Computed values

Formula, Space group, Functional, Result
MgGdPtGe2, "I-4m2, #119", MS-PBEl, cell volume (Z = 2) 188.0 Å³; volume per atom 18.80 Å³
Rb2Mg5Sn3, "I4/mmm, #139", PET-OMAD-S (machine-learned potential), unit-cell volume (Z = 2) 591.2 Å³
InAlSb2, "R3m, #160", CHGNet 0.3.0 (machine-learned potential), volume of the conventional unit cell (hexagonal axes) 397.9 Å³; number of formula units Z 3
Y2CF2, "P-3m1, #164", PBEsol, unit-cell volume (5 atoms) 72.07 Å³
trigonal K2GeF6, -, PET-MAD-S 1.6 (machine-learned potential), cell volume (Z = 1) 125.3 Å³
AgBSe2, "I-42d, #122", HSE06, unit-cell volume (Z = 4) 304.8 Å³
LaFe3Ge2, P63/mmc, r2SCAN, cell volume V (12 atoms) 207.1 Å³
TiMnPt, "P4/nmm, #129", r2SCAN, unit-cell volume (6 atoms) 91.98 Å³
Ge6H12N3OP, "R3m, #160", r2SCAN+rVV10, unit-cell volume (hexagonal axes) 911.3 Å³; number of atoms in the cell 69
PbHg2ZnTe4, "P3m1, #156", r2SCAN0, cell volume 284.8 Å³; number of atoms in the cell 8
Mg4Ru2GeSi, P-6m2, r2SCAN, conventional cell volume 137.1 Å³; number of formula units Z 1
Mg5HgS6, "P3m1, #156", r2SCAN, unit cell volume (12 atoms) 277.9 Å³
A15 V3Si, -, MACE-MPA-0 (machine-learned potential), unit cell volume 101.5 Å³; number of atoms in the cell 8
HfTa2Nb2N5, "R-3m, #166", vdW-DF-cx, unit cell volume (hexagonal axes) 325.2 Å³; number of atoms in the cell 30; volume per atom 10.84 Å³
ZrRuO4, "P2/m, #10", r2SCAN, unit cell volume 907.1 Å³; number of atoms in the cell 78; volume per atom 11.63 Å³
TiCu5As, "P4/mmm, #123", PBEsol, conventional cell volume (7 atoms) 96.03 Å³